DFT-HSE06 run on 14H-SiC (P3m1), (10-10) surface, ending in Si2C2 (out of Si5C5) over Si4C4 (out of Si5C5) and Si4C4, from the bulk band edges finished: surface electron affinity = 3.55 eV [experiment: SiC (4H, P63mc): surface electron affinity = 3.7 eV (approximate)]
DFT-HSE06 run on chalcopyrite CuInTe2(001)/B3 AlSb(100) interface, fit 2 (remark: not checked against measurements) finished: VBM of CuInTe2 relative to AlSb = 0.39 eV, CBM of CuInTe2 relative to AlSb = -0.33 eV
DFT-r2SCAN run on Mg3PtN (Pm-3m) finished: EFG V_zz (Mg) = -4.02 ×10²¹ V/m², asymmetry parameter of the electric field gradient at Mg = 0.00, modulus of the magnesium nuclear quadrupole coupling e²Qq/h = 19.4 MHz, Mg NQR frequency ν_NQR (highest line) = 5.81 MHz, EFG V_zz (Pt) = 0.00 ×10²¹ V/m², EFG V_zz (N) = 0.00 ×10²¹ V/m²
r²SCAN+rVV10 run on amorphous Si:H (46 at.% H, ρ = 1.951 g/cm³) (remark: a learned potential made the glass) finished: isochoric specific heat capacity from harmonic phonons at 500 K = 1.18 kJ/(kg K), isochoric specific heat capacity from harmonic phonons at 600 K = 1.25 kJ/(kg K)
r²SCAN+rVV10 run on francium phosphide (P6_3/mmc, #194) finished: D(E_F) = 0.15 per eV per atom
r²SCAN+rVV10 run on Pb2InTe2Br (Immm, #71), (103)-oriented surface finished: surface energy γ = 0.32 J/m²
DFT-HSE06 run on AlCu (P6/mmm, #191), under uniaxial strain of +1.2% in the [1-100] direction finished: minimum optical phonon frequency ω_min at the Γ point (imaginary modes negative) = 70.11 cm^-1
DFT-r2SCAN run on MnPd2Cu2Au (Pmc21) finished: occupation n_5d per Au atom = 9.7, centre of gravity of the occupied Au 5d states with respect to the Fermi energy = -5.04 eV